stannite Cu2CdSiTe4 (space group I-42m), -3% axial strain in the [100] direction / GGA-PBEsol / lowest q = 0 optical phonon frequency ν_opt (minus sign if imaginary): 40.30 cm^-1
ThGeO4 (space group I41/amd) / r²SCAN / average volume of thorium atoms by Bader partitioning: 16.9 Å^3 / average volume of germanium atoms by Bader partitioning: 8.1 Å^3 / average volume of oxygen atoms by Bader partitioning: 15.3 Å^3
SrNi2Sb2 (space group P-3m1) / HSE / lowest q = 0 optical phonon frequency ν_opt (minus sign if imaginary): 47.14 cm^-1
La4AsSe2S (space group P2/m) / r2SCAN+rVV10 / elastic stiffness constant C11: 129 GPa / elastic stiffness constant C12: 40.8 GPa / elastic stiffness constant C13: 59.1 GPa / elastic stiffness constant C22: 131 GPa / elastic stiffness constant C23: 60.4 GPa / elastic stiffness constant C33: 109 GPa
Hf2PdPt3 (space group Pmc2_1) / r²SCAN / Hf 5d PDOS at EF (states/eV/Hf atom): 0.39 / Pd 4d PDOS at EF (states/eV/Pd atom): 0.16 / Pt 5d PDOS at EF (states/eV/Pt atom): 0.12
orthorhombic MgGeN2 (space group Pna21), (210) surface / r²SCAN (remark: may be polar) / E_surf: 2.0 J m⁻²
RbCO2N4 (space group C2/c) / r²SCAN / elastic stiffness constant C46: 3.1 GPa
Tm5In3 (space group P6_3/mcm) / r²SCAN / L* value: 80 / a*: -4 / b* (CIELAB color): 12 / CIELAB chroma C*: 13